| Crystal | Functional | Remark | Result |
|---|---|---|---|
| Ta2C(01-11)/MgO(100) stack | r2SCAN+rVV10 with HSE06 band edges | this method failed a lab check: a barrier's change between two metals on one substrate | electron barrier 3.02 eV; hole barrier 3.67 eV |
| antimonene monolayer/Pt(100) | r2SCAN+rVV10 with HSE06 band edges | this method failed a lab check: a barrier's change between two contacts, against spectra | electron barrier 0.985 eV; hole barrier 0.484 eV |
| LiZn(111)/TaON(100) stack | r2SCAN+rVV10 with HSE06 band edges | this method failed a lab check: a barrier's change between two metals on one substrate | electron barrier 0.474 eV; hole barrier 2.60 eV |
| Ti contact on O-terminated diamond(100) | r2SCAN with HSE06 band edges | this method failed its lab check | electron barrier 3.03 eV; hole barrier 2.27 eV |
| ScPd3(100)/NaI(100) stack | r2SCAN+rVV10 with HSE06 band edges | this method failed a lab check: a barrier's change between two metals on one substrate | electron barrier 1.64 eV; hole barrier 2.83 eV |
| LaSi contact on Si(110), with segregated In | r2SCAN with HSE06 band edges | this method failed its lab check | electron barrier 0.40 eV; hole barrier 0.72 eV |
| Au3In contact on ZnO(000-1) | r2SCAN with HSE06 band edges | this method failed its lab check | electron barrier 0.70 eV; hole barrier 1.80 eV |
| ErGa2 contact on AlGaAs2(001) | r2SCAN with HSE06 band edges | this method failed its lab check; 4f levels left out | electron barrier 0.70 eV; hole barrier 1.04 eV |
| TaGe2 contact on GaN(0001) | r2SCAN with HSE06 band edges | this method failed its lab check | electron barrier 1.33 eV; hole barrier 1.82 eV |
| Ni3Sb on GaN(0001) | r2SCAN with HSE06 band edges | this method failed its lab check | electron barrier 0.67 eV; hole barrier 2.48 eV |
| Ru on ZnTe(001) | r2SCAN with HSE06 band edges | this method failed a lab check: a barrier's change between two contacts on one III–V crystal; this method failed a lab check: a barrier's change between two nitrides or other such compounds on Si or Ge | electron barrier 1.49 eV; hole barrier 0.46 eV |
| Er3Si5 contact on CdTe(110) | r2SCAN with HSE06 band edges | this method failed a lab check: a barrier's change between two contacts on one III–V crystal; this method failed a lab check: a barrier's change between two nitrides or other such compounds on Si or Ge; 4f levels left out | electron barrier 0.04 eV; hole barrier 1.21 eV |
| NiAl contact on InAs(100) | r2SCAN with HSE06 band edges | this method failed a lab check: a barrier's change between two contacts on one III–V crystal; this method failed a lab check: a barrier's change between two nitrides or other such compounds on Si or Ge | electron barrier -0.347 eV; hole barrier 0.597 eV |
| Tb contact on AlAs(001) | r2SCAN with HSE06 band edges | this method failed a lab check: a barrier's change between two contacts on one III–V crystal; this method failed a lab check: a barrier's change between two nitrides or other such compounds on Si or Ge; 4f levels left out | electron barrier 0.52 eV; hole barrier 1.48 eV |
| YC2 contact on GaN(10-10) | r2SCAN with HSE06 band edges | this method failed its lab check | electron barrier 2.04 eV; hole barrier 1.11 eV |
| Sc contact on ZnSe(110) | r2SCAN with HSE06 band edges | this method failed a lab check: a barrier's change between two contacts on one III–V crystal; this method failed a lab check: a barrier's change between two nitrides or other such compounds on Si or Ge | electron barrier 0.36 eV; hole barrier 1.93 eV |
| Re(0001) on La2SiO5(−101) | r2SCAN+rVV10 with HSE06 band edges | - | electron barrier 2.38 eV |
| Zr3Ir contact on AlN(000-1) | r2SCAN with HSE06 band edges | this method failed its lab check | electron barrier 1.36 eV; hole barrier 4.25 eV |
| TaC(100)/CuAlS2(101) stack | r2SCAN+rVV10 with HSE06 band edges | this method failed a lab check: a barrier's change between two metals on one substrate | electron barrier 1.15 eV; hole barrier 1.99 eV |
| Zr contact on AlP(110) | r2SCAN with HSE06 band edges | this method failed a lab check: a barrier's change between two contacts on one III–V crystal; this method failed a lab check: a barrier's change between two nitrides or other such compounds on Si or Ge | electron barrier 0.51 eV; hole barrier 1.75 eV |
| ScGe(010)/SrNb6O16(010) stack | r2SCAN+rVV10 with HSE06 band edges | this method failed a lab check: a barrier's change between two metals on one substrate | electron barrier 0.0334 eV; hole barrier 3.11 eV |
| Ti2AlN(10-10)/tetragonal GeO2(100) stack | r2SCAN+rVV10 with HSE06 band edges | this method failed a lab check: a barrier's change between two metals on one substrate | electron barrier -0.134 eV; hole barrier 3.88 eV |
| Ni(111) on NaTaO3(001) | r2SCAN+rVV10 with HSE06 band edges | - | electron barrier 0.390 eV |
| ScAl3(110)/CuInS2(110) stack | r2SCAN+rVV10 with HSE06 band edges | this method failed a lab check: a barrier's change between two metals on one substrate | electron barrier 0.01 eV; hole barrier 1.17 eV |